DFT results

* Ni2GaSb [Pmn21]: DFT-PBEsol unit-cell volume 117.9 Å³, number of atoms in the cell 8